Simulation summary

crystal	method	remark	valence band step from CdSnP2 to AlInAs2 [eV]	conduction band step from CdSnP2 to AlInAs2 [eV]
AlInAs2 (001) [zincblende (100)] on CdSnP2 (100), lattice match 3	r2SCAN+rVV10	not checked against measurements	0.12	0.42